Formula & Symmetry & Functional & Remark & Result \\
\hline
CaGaO(BO$_{3}$) & Ccc2 & r²SCAN & signs depend on the cell's orientation & r$_{33}$^el 0.43 pm/V; r$_{23}$^el -0.23 pm/V; r$_{42}$^el -0.21 pm/V; r$_{13}$^el -0.33 pm/V; r$_{51}$^el -0.32 pm/V \\
MoTeSe & R3m & r2SCAN and r2SCAN+rVV10 & signs depend on the cell's orientation & r$_{33}$^el -2.03 pm/V; r$_{13}$^el 0.06 pm/V; r$_{22}$^el -0.16 pm/V; r$_{51}$^el 0.14 pm/V \\
calcium borohydride borate (Ca$_{3}$(BH$_{4}$)$_{3}$(BO$_{3}$)) & Cmc2$_{1}$ & r²SCAN & signs depend on the cell's orientation & r$_{13}$^el -0.33 pm/V; r$_{51}$^el -0.33 pm/V; r$_{33}$^el 0.17 pm/V; r$_{42}$^el 0.13 pm/V; r$_{23}$^el 0.13 pm/V \\
Li$_{2}$ZnSnSe$_{4}$ & Pc & r²SCAN & signs depend on the cell's orientation & r$_{11}$^el 3.64 pm/V; r$_{21}$^el -1.62 pm/V; r$_{62}$^el -1.62 pm/V; r$_{31}$^el -1.38 pm/V; r$_{53}$^el -1.31 pm/V; r$_{42}$^el -0.68 pm/V \\
wurtzite boron phosphide & P6$_{3}$mc & r²SCAN & signs depend on the cell's orientation & r$_{13}$^el -0.25 pm/V; r$_{51}$^el -0.24 pm/V; r$_{33}$^el 0.25 pm/V \\
ordered PbZr$_{0.75}$Ti$_{0.25}$O$_{3}$ & Pm & r²SCAN & signs depend on the cell's orientation & r$_{33}$^el 0.71 pm/V; r$_{62}$^el -0.80 pm/V; r$_{21}$^el -0.77 pm/V; r$_{53}$^el -0.58 pm/V; r$_{11}$^el -0.09 pm/V; r$_{42}$^el -0.10 pm/V \\
TiP$_{2}$S$_{6}$ & R3 & r2SCAN and r2SCAN+rVV10 & signs depend on the cell's orientation & r$_{22}$^el -2.00 pm/V; r$_{41}$^el 0.00 pm/V; r$_{13}$^el 0.07 pm/V; r$_{33}$^el -0.18 pm/V; r$_{11}$^el -0.02 pm/V; r$_{51}$^el 0.12 pm/V \\
Ga$_{2}$TeSe$_{2}$ & I4$_{1}$md & r2SCAN and r2SCAN+rVV10 & signs depend on the cell's orientation & r$_{33}$^el -1.61 pm/V; r$_{13}$^el 0.35 pm/V; r$_{51}$^el 0.38 pm/V \\
sodium cyanate (NaOCN) & R3m & r²SCAN & signs depend on the cell's orientation & r$_{33}$^el -1.04 pm/V; r$_{51}$^el -0.19 pm/V; r$_{22}$^el 0.07 pm/V; r$_{13}$^el -0.27 pm/V \\
LaBS$_{3}$ & Pna2$_{1}$ & r²SCAN & signs depend on the cell's orientation & r$_{42}$^el -2.03 pm/V; r$_{23}$^el -2.00 pm/V; r$_{33}$^el 1.60 pm/V; r$_{13}$^el 0.44 pm/V; r$_{51}$^el 0.40 pm/V \\
ZrTi$_{2}$O$_{6}$ & Cm & r²SCAN & signs depend on the cell's orientation & r$_{42}$^el 1.05 pm/V; r$_{11}$^el 1.08 pm/V; r$_{23}$^el 0.97 pm/V; r$_{33}$^el 0.43 pm/V; r$_{31}$^el -0.08 pm/V; r$_{62}$^el 0.10 pm/V \\
BaYSi$_{4}$N$_{7}$ & P6$_{3}$mc & r²SCAN & signs depend on the cell's orientation & r$_{33}$^el 1.07 pm/V; r$_{13}$^el -0.48 pm/V; r$_{51}$^el -0.48 pm/V \\
CaZrV2O8 & I-4m2 & r²SCAN & signs depend on the cell's orientation & r$_{13}$^el 0.85 pm/V; r$_{51}$^el 0.69 pm/V \\
4H-lead(II) iodide & - & r2SCAN and r2SCAN+rVV10 & signs depend on the cell's orientation & r$_{51}$^el 0.18 pm/V; r$_{33}$^el 0.43 pm/V; r$_{13}$^el 0.14 pm/V \\
Bi2ZnB2O7 & Pba2 & r²SCAN & signs depend on the cell's orientation & r$_{23}$^el 0.36 pm/V; r$_{33}$^el -0.04 pm/V; r$_{51}$^el 0.03 pm/V; r$_{13}$^el 0.03 pm/V; r$_{42}$^el 0.34 pm/V \\
Cu$_{2}$AlBSe$_{4}$ & I$\bar{4}$ & r²SCAN & signs depend on the cell's orientation & r$_{51}$^el 0.76 pm/V; r$_{13}$^el 0.76 pm/V; r$_{41}$^el 0.17 pm/V; r$_{63}$^el 0.17 pm/V \\
ordered Sr$_{0.25}$Ca$_{0.75}$HfO$_{3}$ & Pm & r²SCAN & signs depend on the cell's orientation & r$_{11}$^el -0.10 pm/V; r$_{62}$^el 0.04 pm/V; r$_{42}$^el -0.02 pm/V; r$_{31}$^el 0.03 pm/V; r$_{53}$^el 0.03 pm/V; r$_{51}$^el 0.00 pm/V \\
ordered Ga$_{0.5}$Al$_{0.5}$P & R3m & r²SCAN & signs depend on the cell's orientation & r$_{33}$^el -1.63 pm/V; r$_{22}$^el 1.38 pm/V; r$_{13}$^el 0.96 pm/V; r$_{51}$^el 0.97 pm/V \\
ZnInPS & R3m & r²SCAN & signs depend on the cell's orientation & r$_{33}$^el -3.67 pm/V; r$_{22}$^el 1.37 pm/V; r$_{51}$^el 0.67 pm/V; r$_{13}$^el 0.65 pm/V \\
GeSiON2 & P21 & r²SCAN & signs depend on the cell's orientation & r$_{22}$^el -0.79 pm/V; r$_{32}$^el 0.36 pm/V; r$_{61}$^el 0.60 pm/V; r$_{12}$^el 0.66 pm/V; r$_{43}$^el 0.34 pm/V; r$_{52}$^el 0.01 pm/V \\
aluminium phosphate (AlPO$_{4}$) & C2 & r²SCAN & signs depend on the cell's orientation & r$_{12}$^el 0.10 pm/V; r$_{32}$^el 0.05 pm/V; r$_{22}$^el -0.12 pm/V; r$_{61}$^el 0.10 pm/V; r$_{43}$^el 0.05 pm/V; r$_{41}$^el -0.03 pm/V \\